Computed values

compound & symmetry & system & method & remark & substitutional energy [eV] \\
\hline
PdAl3 & Pnma & aluminum-site gallium (9-fold site), sublattice concentration 1/24 & SOGGA11 & doubtful: it includes the strain energy of another functional's geometry & 0.26 \\
NaPt3O4 & Pm-3n & oxygen-site nitrogen, sublattice concentration 1/16 & MS-PBEl & doubtful: it includes the strain energy of another functional's geometry & 2.38 \\
Au2Cu2Sn & I4mm & gold-site platinum (10-fold site), sublattice concentration 1/10 & r2SCAN+SOC & - & -0.29 \\
ZrNi2Si2 & I4/mmm & Ti substituting for Zr, 1 in 5 & r2SCAN & - & 1.11 \\
ordered In0.5Ga0.25Al0.25Sb & P-4m2 & indium-site thallium (site 2 of 3), sublattice concentration 1/8 & r2SCAN & - & 0.71 \\
Cd6SeTe5 & P1 & selenium-site iodine, sublattice concentration 1/4 & vdW-DF & doubtful: it includes the strain energy of another functional's geometry & 0.48 \\
Ti2VSi2 & P4/mbm & silicon-site arsenic, sublattice concentration 1/12 & r2SCAN & - & -0.28 \\
Pt5Cu2Ga & Pbam & copper-site palladium, sublattice concentration 1/8 & r2SCAN+rVV10+SOC & doubtful: it includes the strain energy of another functional's geometry & 0.26 \\